DFT (r2SCAN) run on CoPtZn2 [Fm-3m] (remark: metallic, and in good metals electrons carry most of the heat) finished: B/G ratio = 2.97, compressional wave velocity = 4.40 km s⁻¹, transverse elastic wave velocity vt = 2.12 km s⁻¹, Debye velocity = 2.39 km s⁻¹, Debye temperature θD = 300 K, glass limit of κ_lat = 0.86 W m-1 K-1
DFT (r2SCAN) run on La₄IrPtAg₂ [P2/m] (remark: metallic, and in good metals electrons carry most of the heat) finished: B/G ratio = 2.59, compressional wave velocity = 3.11 km s⁻¹, transverse elastic wave velocity vt = 1.57 km s⁻¹, Debye velocity = 1.76 km s⁻¹, Debye temperature θD = 170 K, glass limit of κ_lat = 0.37 W m-1 K-1
DFT (r2SCAN) run on MgTi₂CrIr₂Al₂ [P4̄m2] (remark: metallic, and in good metals electrons carry most of the heat) finished: B/G ratio = 1.79, compressional wave velocity = 5.93 km s⁻¹, transverse elastic wave velocity vt = 3.36 km s⁻¹, Debye velocity = 3.73 km s⁻¹, Debye temperature θD = 455 K, glass limit of κ_lat = 1.2 W m-1 K-1
DFT (r2SCAN) run on Ti₃InN [C2/m] (remark: metallic, and in good metals electrons carry most of the heat) finished: B/G ratio = 2.01, compressional wave velocity = 6.25 km s⁻¹, transverse elastic wave velocity vt = 3.42 km s⁻¹, Debye velocity = 3.82 km s⁻¹, Debye temperature θD = 461 K, glass limit of κ_lat = 1.2 W m-1 K-1
r2SCAN+rVV10 run on LiBrO₄·3H₂O [P6₃mc] finished: B/G ratio = 1.73, compressional wave velocity = 4.40 km s⁻¹, transverse elastic wave velocity vt = 2.52 km s⁻¹, Debye velocity = 2.80 km s⁻¹, Debye temperature θD = 398 K, glass limit of κ_lat = 1.2 W m-1 K-1
DFT (r2SCAN) run on LaNbSi [P4/nmm] (remark: metallic, and in good metals electrons carry most of the heat) finished: B/G ratio = 2.00, compressional wave velocity = 4.35 km s⁻¹, transverse elastic wave velocity vt = 2.38 km s⁻¹, Debye velocity = 2.66 km s⁻¹, Debye temperature θD = 277 K, glass limit of κ_lat = 0.62 W m-1 K-1
DFT (r2SCAN) run on GaVMo₃S₈ [R3m] finished: B/G ratio = 1.84, compressional wave velocity = 5.81 km s⁻¹, transverse elastic wave velocity vt = 3.26 km s⁻¹, Debye velocity = 3.63 km s⁻¹, Debye temperature θD = 413 K, glass limit of κ_lat = 1.0 W m-1 K-1
r2SCAN+U run on MgTaV₂O₆ [P1] finished: B/G ratio = 2.19, compressional wave velocity = 6.78 km s⁻¹, transverse elastic wave velocity vt = 3.61 km s⁻¹, Debye velocity = 4.03 km s⁻¹, Debye temperature θD = 544 K, glass limit of κ_lat = 1.6 W m-1 K-1
DFT (r2SCAN) run on V₃Rh₂Ir [Cmmm] (remark: metallic, and in good metals electrons carry most of the heat) finished: B/G ratio = 2.12, compressional wave velocity = 5.83 km s⁻¹, transverse elastic wave velocity vt = 3.14 km s⁻¹, Debye velocity = 3.50 km s⁻¹, Debye temperature θD = 437 K, glass limit of κ_lat = 1.2 W m-1 K-1
DFT (r2SCAN) run on Ni₁₀SnP₃ [P3̄m1] (remark: metallic, and in good metals electrons carry most of the heat) finished: B/G ratio = 3.47, compressional wave velocity = 5.85 km s⁻¹, transverse elastic wave velocity vt = 2.67 km s⁻¹, Debye velocity = 3.01 km s⁻¹, Debye temperature θD = 398 K, glass limit of κ_lat = 1.2 W m-1 K-1
DFT (r2SCAN) run on VN [I4₁md] finished: B/G ratio = 1.23, compressional wave velocity = 10.8 km s⁻¹, transverse elastic wave velocity vt = 6.75 km s⁻¹, Debye velocity = 7.44 km s⁻¹, Debye temperature θD = 1087 K, glass limit of κ_lat = 3.3 W m-1 K-1 [experimental value: VN (B1, Fm-3m): Debye temperature = 420 K (calorimetric, computed per mole of metal atoms only, low-temperature specific heat)]
DFT (r2SCAN) run on La₈Co₃Rh [Cm] (remark: metallic, and in good metals electrons carry most of the heat) finished: B/G ratio = 2.21, compressional wave velocity = 2.94 km s⁻¹, transverse elastic wave velocity vt = 1.56 km s⁻¹, Debye velocity = 1.74 km s⁻¹, Debye temperature θD = 161 K, glass limit of κ_lat = 0.33 W m-1 K-1
r2SCAN+rVV10 run on Y4SnSb2Se [P2/m] (remark: metallic, and in good metals electrons carry most of the heat) finished: B/G ratio = 1.67, compressional wave velocity = 4.49 km s⁻¹, transverse elastic wave velocity vt = 2.59 km s⁻¹, Debye velocity = 2.88 km s⁻¹, Debye temperature θD = 281 K, glass limit of κ_lat = 0.58 W m-1 K-1
DFT (r2SCAN) run on Ba3Sr4Sn4 [Immm] finished: B/G ratio = 1.69, compressional wave velocity = 3.19 km s⁻¹, transverse elastic wave velocity vt = 1.84 km s⁻¹, Debye velocity = 2.04 km s⁻¹, Debye temperature θD = 176 K, glass limit of κ_lat = 0.32 W m-1 K-1
DFT (r2SCAN) run on Ba₂MgAl₃Ge₄ [P4̄m2] (remark: metallic, and in good metals electrons carry most of the heat) finished: B/G ratio = 1.94, compressional wave velocity = 4.43 km s⁻¹, transverse elastic wave velocity vt = 2.45 km s⁻¹, Debye velocity = 2.73 km s⁻¹, Debye temperature θD = 284 K, glass limit of κ_lat = 0.63 W m-1 K-1
DFT (r2SCAN) run on MnAuSe4 [P2/m] (remark: metallic, and in good metals electrons carry most of the heat) finished: B/G ratio = 1.65, compressional wave velocity = 3.10 km s⁻¹, transverse elastic wave velocity vt = 1.80 km s⁻¹, Debye velocity = 1.99 km s⁻¹, Debye temperature θD = 208 K, glass limit of κ_lat = 0.46 W m-1 K-1